BEEF-vdW predicts that L12 Ni3Pt has a unit cell volume of 49.62 Å³, a number of formula units Z of 1 and a volume per atom of 12.40 Å³.
PET-OMat-S (machine-learned potential) predicts that Al2La3 [Immm] has a conventional cell volume (10 atoms) of 293.6 Å³.
r2SCAN meta-GGA predicts that GaSi2 [R-3m] has a unit cell volume (hexagonal axes) of 1446 Å³ and a number of atoms in the cell of 72.
r2SCAN meta-GGA gives Zr3Pd4Sb2As2 [I-42m] a unit-cell volume of 475.9 Å³ and a number of atoms in the cell of 22.
PET-OMAD-S (machine-learned potential) predicts that chalcopyrite GaCuS2 has a cell volume (Z = 4) of 292.3 Å³.
optB86b-vdW gives Sn3TlRb2I9 [P4/mmm] a conventional cell volume (Z = 1) of 693.9 Å³.
PET-OMAD-S (machine-learned potential) predicts that PtSiS [Pca2_1] has a volume of the unit cell (Z = 4) of 191.7 Å³.
PET-OMAD-S (machine-learned potential) gives LaRh2GaGe [I4mm] a volume of the unit cell (Z = 2) of 182.6 Å³ and a volume per atom of 18.26 Å³.
DFT (PBE) predicts that SnTiPb2O6 [I4/m] has a unit cell volume of 262.5 Å³ and a number of formula units Z of 2.
PET-OMAD-S (machine-learned potential) gives α-PbO2-type SnO2 a cell volume V of 143.1 Å³, a number of formula units Z of 4 and a volume per atom of 11.92 Å³.
optPBE-vdW gives NiIr3Co4 [C222] a unit cell volume (Z = 2) of 198.5 Å³.
SOGGA predicts that ZnMg3CdS2Te3 [Cm] has a cell volume V of 552.0 Å³ and a number of formula units Z of 2.